First-principles data

At the r2SCAN + SOC level, Mg2Co3Ni in R-3m, #166 shows a spin magnetisation of 0.77 T.
At the r2SCAN + SOC level, Co3InC in Pm-3m, #221 shows a spin magnetisation of 0.62 T.
At the r2SCAN + SOC level, C8H16HgMnN12S8 in I-4, #82 shows a spin magnetisation of 0.10 T.
According to r2SCAN + SOC, Zr2Fe3Si in P63/mmc has a spin magnetisation of 0.59 T.
According to r2SCAN + SOC, Hf2Co3Cu4 in Fmmm, #69 has a spin magnetisation of 0.35 T.
At the r2SCAN + SOC level, MgNiIr2 in C2/m shows a spin magnetisation of 0.21 T.